SiSn (P63mc) by DFT-r2SCAN => lowest zone-center optical phonon frequency (negative if imaginary) 52.75 1/cm
HfSiNO glass (atomic ratio Hf:Si:N:O = 18.2:18.2:18.2:45.5), platinum dopant on a silicon site, site-averaged by DFT-HSE06 (remark: this method missed its lab check in oxides; a learned potential made the glass; often inside a band) => vertical level position in the gap measured from EV, charge change -2 to -3 4.79 eV, unrelaxed charge transition level, energy below E_CBM, -2 → -3 in the -2 geometry -0.33 eV